DFT results

## orthorhombic ZrBrCl in Pnma
HSE06 results
calculated smallest valence-to-conduction band separation at the same k-point: 1.07 eV

## Lu2NbO5F in P2/c
HSE06 results
calculated smallest valence-to-conduction band separation at the same k-point: 5.14 eV
ρ: 8.05 g cm⁻³
energy above the lowest-energy combination of other phases: 27 meV per atom

## cubic Tl2HfBr6 (thallium hafnium bromide) in Fm-3m
HSE06 results
calculated smallest valence-to-conduction band separation at the same k-point: 4.07 eV

## tetragonal K2HgSnSe4 in I-42m
HSE06 results
calculated smallest valence-to-conduction band separation at the same k-point: 2.47 eV

## monoclinic GaCrO3 in C2/m
r²SCAN+U results
calculated smallest valence-to-conduction band separation at the same k-point: 3.11 eV

## trigonal Cs3Ac2Br9 in P321
PBE results
calculated smallest valence-to-conduction band separation at the same k-point: 4.36 eV

## tetragonal K2CuRhCl6 in P4/mnc
HSEsol results
calculated smallest valence-to-conduction band separation at the same k-point: 2.17 eV
ρ: 3.44 g cm⁻³
energy above the lowest-energy combination of other phases: 28 meV per atom

## monoclinic Li5SbO5 in C2/m
r²SCAN+rVV10 results
calculated smallest valence-to-conduction band separation at the same k-point: 4.20 eV

## CdTe (cadmium telluride)
r2SCAN results
calculated smallest valence-to-conduction band separation at the same k-point: 1.16 eV
experiment: band gap = 1.49 eV (300 K)

## orthorhombic Mg3B2N4 in Ibam
HSE06 results
calculated smallest valence-to-conduction band separation at the same k-point: 3.90 eV

## orthorhombic ZnGaSbTe in Pmm2
HSE06 results
calculated smallest valence-to-conduction band separation at the same k-point: 1.31 eV

## rhombohedral PbGeO3 (lead metagermanate) in R-3
HSE06 results
calculated smallest valence-to-conduction band separation at the same k-point: 4.57 eV
ρ: 6.20 g cm⁻³
energy above the lowest-energy combination of other phases: 5 meV per atom
experiment: PbGeO3 (phase not stated): density = 6.54 g/cm³ (single crystal)

## trigonal Ba2SrAg3P3 in P3m1
HSEsol results
calculated smallest valence-to-conduction band separation at the same k-point: 1.10 eV
ρ: 5.91 g cm⁻³
energy above the lowest-energy combination of other phases: 6 meV per atom

## tetragonal CsMnWCl7 in P4_2/mmc
r²SCAN+rVV10 results
calculated smallest valence-to-conduction band separation at the same k-point: 0.51 eV

## rhombohedral SiBrF3 in R3m
HSE06 results
calculated smallest valence-to-conduction band separation at the same k-point: 6.80 eV

## hexagonal RbBeAs in P6_3/mmc
HSE06 results
calculated smallest valence-to-conduction band separation at the same k-point: 1.52 eV

## rhombohedral Li2Ba2WO6 in R-3m
HSE06 results
calculated smallest valence-to-conduction band separation at the same k-point: 4.61 eV
ρ: 6.42 g cm⁻³
energy above the lowest-energy combination of other phases: 2 meV per atom

## Rb2Ba2O3 in C2/m
HSE06 results
calculated smallest valence-to-conduction band separation at the same k-point: 2.52 eV

## monoclinic NaYCl4 in P2/c
HSE06 results
calculated smallest valence-to-conduction band separation at the same k-point: 6.13 eV

## KMg4BiSb2 in R-3m
HSE06 results
calculated smallest valence-to-conduction band separation at the same k-point: 0.97 eV

## ClOF3 in Cm
HSE06 results
calculated smallest valence-to-conduction band separation at the same k-point: 5.44 eV

## monoclinic AuBrF in C2/m
r2SCAN results
calculated smallest valence-to-conduction band separation at the same k-point: 1.31 eV

## CuAlGeS4 in I-4
HSE06 results
calculated smallest valence-to-conduction band separation at the same k-point: 2.89 eV

## Li3SCl in R3c
HSE06 results
calculated smallest valence-to-conduction band separation at the same k-point: 5.45 eV

## CsHgTaTe4 in I-4
HSE06 results
calculated smallest valence-to-conduction band separation at the same k-point: 2.25 eV

## K2(BF4)Cl in P-4m2
r2SCAN results
calculated smallest valence-to-conduction band separation at the same k-point: 5.54 eV

## monoclinic HfZrCl8 in P2
HSE06 results
calculated smallest valence-to-conduction band separation at the same k-point: 4.85 eV

## Sr2CoO2Cl2 in I4/mmm
r2SCAN results
calculated smallest valence-to-conduction band separation at the same k-point: 1.54 eV

## orthorhombic Rb3AuPb4 in Imm2
HSE06 results
calculated smallest valence-to-conduction band separation at the same k-point: 0.50 eV

## CuCdI3 in P-3m1
HSE06 results
calculated smallest valence-to-conduction band separation at the same k-point: 1.58 eV

## orthorhombic LiPO3 (lithium metaphosphate) in C222_1
HSE06 results
calculated smallest valence-to-conduction band separation at the same k-point: 7.83 eV
ρ: 2.35 g cm⁻³
energy above the lowest-energy combination of other phases: 35 meV per atom
experiment: LiPO3 (phase not stated): density = 2.461 g/cm³

## AlVO4 in Cmcm
HSE06 results
calculated smallest valence-to-conduction band separation at the same k-point: 4.75 eV